Y2MnPt3Si4 (P-4m2) by PBEsol => V/N 16 Å3/atom
TiIrSi (Pnma) by PBEsol+DMFT => maximum long-time d-shell magnetic moment in the paramagnetic phase 0.183 μ_B, maximum equal-time d-shell moment 1.604 μ_B
AlZn$_{3}$ (R$\bar{3}$m), -3% biaxial strain parallel to (0001) by PET-OMat-S (machine-learned potential) => V/N 16 Å3/atom
CdGe$_{6}$Te$_{7}$ (R3m) by phonons at Γ and the response to a field (r²SCAN+rVV10) => effective polar phonon energy 16 meV